First-principles data

Q: What does DFT (r2SCAN) give for CGe2Mo2Sr (space group P4/mmm, No. 123)?
A: The carbon 2p occupation number per atom is 3.2 and the centre of gravity of the occupied C 2p states with respect to the Fermi energy is -4.07 eV.

Task: estimate the r2SCAN with HSE06 band edges result for a Sc-on-Y antisite in O6Sc3Y (space group Ia-3, No. 206) (in the growth that favours it most) (remark: Its formation energy is below zero at every Fermi level, so either the crystal takes up this defect in bulk, or a competing phase that would limit it isn't listed).
Answer: formation energy in the 0 charge state with the Fermi level at the valence band maximum -0.22 eV

Task: estimate the r2SCAN+rVV10 result for GdFeO3-type SrRuO3 (100) deposited on orthorhombic perovskite LaCrO3 (100) (remark: this method failed a lab check: work of separation).
Answer: ideal work of separation (W_sep) 3.53 J/m2

Task: estimate the r2SCAN+SOC result for valence-band holes in potassium dodecahydro-closo-dodecaborate (space group Fm-3, No. 202) (remark: The holes are so heavy that they may hop rather than move in bands, which the calculation assumes).
Answer: maximum S²σ/τ at 300 K 8.3 ×10¹⁰ W/(m K² s), maximum S²σ/τ at 600 K 11 ×10¹⁰ W/(m K² s) and maximum S²σ/τ at 900 K 14 ×10¹⁰ W/(m K² s)

Task: estimate the DFT (r2SCAN) result for Pd8PtSb2 (space group Immm, No. 71).
Answer: unscreened Drude plasma energy 4.19 eV, minimum unscreened ħω_p over polarizations 3.76 eV, plasmonic figure of merit −ε′/ε″ at 633 nm 0.37, solar absorptance at zero transmittance 34 %, luminous transmittance of a 10 nm thick film 24 % and width of the hyperbolic frequency range 0.00 eV

Task: estimate the RPBE result for the (111) surface of CsK2 (space group Fd-3m).
Answer: surface energy σ 0.08 J/m2

Q: What does r2SCAN+rVV10 give for Si23B18.8O26.2N32 glass (remark: a learned potential made the glass)?
A: The mass density ρm is 2.384 g cm⁻³, the elastic modulus (E) is 123.793 GPa, the average cation CN is 3.510, the average bond length is 1.595 Å and the ΔEf is -1.713 eV per atom.

Task: estimate the r2SCAN with HSE06 band edges result for GeSiO4 (space group P3121) (remark: only lower bounds).
Answer: p-type doping limit above the VBM 0.93 eV and n-type doping limit below the CBM 0.25 eV

Q: What does PBEsol+D3(BJ) give for the (111) surface of cubic Ca2Sn (space group Fm-3m) (8.6 Å film)?
A: The VBM depth below vacuum is 2.25 eV.

Q: What does DFT (r2SCAN) give for TiMn2Co (space group F-43m)?
A: The local magnetic moment on Ti is -0.09 Bohr magnetons and the local magnetic moment on Co is 1.28 Bohr magnetons.

Task: estimate the DFT (r2SCAN) result for Cr3S2Se2 (space group C2/m, No. 12).
Answer: K0 74 GPa

Q: What does DFT (r2SCAN) give for V4CrGa (space group C2/m)?
A: The resistivity × MFP, worst axis is 31.4 ×10⁻¹⁶ Ω m².

Q: What does r2SCAN+rVV10 give for CeTe3Y (space group Cmcm, No. 63)?
A: The calculated VBM–CBM gap is 0.28 eV.

Task: estimate the r2SCAN+U result for the (100) surface plane of O5Ti2V (space group C2/c, No. 15) (terminated by a half-occupied layer of VO, with O beneath).
Answer: mean in-plane tensile surface stress 1.3 N/m

Q: What does DFT (r2SCAN) give for Co2Ga2Mg (space group P4/mbm, No. 127)?
A: The lightness (L*) is 78, the CIE a* is 1, the CIELAB b* is 5 and the C*ab is 5.

Q: What does DFT (r2SCAN) give for O9Sr3Te2 (space group P63/mmc, No. 194)?
A: The hole effective mass mh* in the (001) plane is 1.7 m0 and the mh* (∥ c) is 2.6 m0.